* Fe5CoNi4 (space group P2/m): MEAM (force field) unit cell volume (10 atoms) 115.0 Å³
* AlGeSbO6 (space group #149): DFT (r2SCAN) unit cell volume (9 atoms) 86.58 Å³, volume per atom 9.620 Å³
* In (space group #229): DFT (PBEsol) unit cell volume 51.79 Å³, number of atoms in the cell 2
* Y2HfN2 (space group #12): HSE06+D3(BJ) unit cell volume 159.5 Å³, number of formula units Z 2